Calculated properties

[r2SCAN + spin-orbit coupling] Ag4TeO5 in I4/m, free carriers (electrons) (remark: The undoped crystal's own electrons and holes change the coefficient by 10 μV/K or more up to 10¹⁹ per cm³ at 300 K, up to 10¹⁹ at 600 K and up to 10²⁰ at 900 K, and the second set's often at heavier doping and lower temperature too. Those values hang on the gap, and on giving electrons and holes the same relaxation time. r2SCAN usually makes a gap too narrow. HSE06 gives these bands a gap of 0.86 eV): Seebeck coefficient at 300 K (doping 1e+18 per cm³) = -187 μV/K, Seebeck coefficient at 300 K (doping 1e+19 per cm³) = -185 μV/K, Seebeck coefficient at 300 K (doping 1e+20 per cm³) = -68 μV/K
[r2SCAN + spin-orbit coupling] CdLi2GeO4 in Pmn21, p-type transport: Seebeck coefficient at 300 K (doping 1e+18 per cm³) = 740 μV/K, Seebeck coefficient at 300 K (doping 1e+19 per cm³) = 542 μV/K, Seebeck coefficient at 300 K (doping 1e+20 per cm³) = 346 μV/K, Seebeck coefficient at 300 K (doping 1e+21 per cm³) = 169 μV/K
[r2SCAN + spin-orbit coupling] HT-PtTiGe in Pnma, p-type transport (remark: The undoped crystal's own electrons and holes change the coefficient by 10 μV/K or more up to 10²⁰ per cm³ at 300 K, up to 10²¹ at 600 K and up to 10²¹ at 900 K, and the second set's often at heavier doping and lower temperature too. Those values hang on the overlap, and on giving electrons and holes the same relaxation time. HSE06 gives these bands no gap): Seebeck coefficient at 300 K (doping 1e+18 per cm³) = 25 μV/K, Seebeck coefficient at 300 K (doping 1e+19 per cm³) = 28 μV/K, Seebeck coefficient at 300 K (doping 1e+20 per cm³) = 54 μV/K, Seebeck coefficient at 300 K (doping 1e+21 per cm³) = 67 μV/K
[HSE06 + spin-orbit coupling] Cu2SrGeSe4 in Ama2, free carriers (electrons): Seebeck coefficient at 300 K (doping 1e+18 per cm³) = -483 μV/K, Seebeck coefficient at 300 K (doping 1e+19 per cm³) = -288 μV/K, Seebeck coefficient at 300 K (doping 1e+20 per cm³) = -121 μV/K, Seebeck coefficient at 300 K (doping 1e+21 per cm³) = -32 μV/K